First-principles data

Task: estimate the DFT-r2SCAN result for a (010)-oriented surface of YWB4 in Pbam, No. 55 (11.6 Å thick film).
Answer: work function 4.3 eV

Q: What does r²SCAN+rVV10 give for fcc cobalt(110) on top of RbSmO2(10-14) (remark: this method failed a lab check: work of separation)?
A: The work of separation (WoS) is 1.63 J m-2.

Q: What does DFT-r2SCAN give for LaNiPdSn2 in P4/nmm, No. 129?
A: The La 5d contribution to N(EF) in states per eV per La atom is 0.77, the La 4f contribution to N(EF) in states per eV per La atom is 0.092, the Ni 3d contribution to N(EF) in states per eV per Ni atom is 0.50, the Pd 4d contribution to N(EF) in states per eV per Pd atom is 0.31, the Sn 5s contribution to N(EF) in states per eV per Sn atom is 0.045 and the Sn 5p contribution to N(EF) in states per eV per Sn atom is 0.42.

Q: What does DFT-r2SCAN give for C15 PuCo2?
A: The E_coh is 4.27 eV per atom, the ρ is 13.2 g/cc and the ΔHf (incl. SOC) is -0.078 eV per atom.
Experimentally, it has a density of 13.35 g/cm³ (Cu2Mg type, X-ray).

Task: estimate the DFT-HSE06 result for At2Cl in C2, No. 5.
Answer: calculated minimum direct band gap 2.21 eV, calculated Eg (with SOC) 1.14 eV and calculated minimum vertical band gap in the presence of SOC 1.43 eV

Task: estimate the r²SCANh result for PbGe2SSe2 in Imm2, No. 44.
Answer: calculated bandgap 0.9 eV

Task: estimate the r²SCAN+rVV10 shifted to the HSE06 gap result for C15H9N in Fdd2, No. 43.
Answer: calculated energy difference ΔE (absorption onset minus band gap) 0.46 eV, threshold energy for direct absorption of 10 per micrometer 3.41 eV and coefficient of direct absorption for 589 nm light 0.00 per μm

Q: What does DFT-r2SCAN give for Sc3Au4Ge2 in P-62m, No. 189?
A: The shear modulus is 34.8 GPa, the elastic modulus is 95.4 GPa, the Poisson coefficient is 0.37, the ρ is 10.6 g/cc, the modulus of hydrostatic compression is 121 GPa and the Ranganathan–Ostoja-Starzewski anisotropy index is 0.43.

Task: estimate the DFT-HSE06 result for Y3GaTe6 in Cmc21, No. 36.
Answer: calculated minimum direct band gap 1.49 eV, calculated Eg (with SOC) 1.17 eV and calculated minimum vertical band gap in the presence of SOC 1.34 eV

Q: What does the study of a defect (r²SCAN+rVV10, against HSE06's band edges, with one trapped carrier's self-interaction removed) give for Au on Mg's site in MgZnTe2 in P-4m2?
A: The defect formation energy at mid-gap under the most favorable growth conditions is 0.46 eV.

Task: estimate the DFT-r2SCAN result for In2AlP3 in I-4m2.
Answer: density of states effective mass for electrons 0.16 m0, effective density of states for electrons at T = 300 K 1.6e+18 per cm³, energy difference between the first and second conduction bands 0.37 eV, hole mass 0.45 m0, density of states effective mass of holes 1.0 m0 and Nv at 300 K 2.6e+19 per cm³

Q: What does r²SCAN+rVV10 with HSE06 band edges give for O on P's site in Sr2ZnSbP in P21/m?
A: The ZPL for capture of a valence-band hole (initial charge state 0) is 0.62 eV, the relaxation energy for hole capture in charge state 0 is 0.40 eV, the average phonon energy ⟨ħω⟩ for hole trapping at a defect of charge 0 is 23 meV, the lower bound to the Huang-Rhys S factor for hole capture at a centre in charge state 0 is 17.2 and the classical hole capture barrier (q = 0) is 0.03 eV.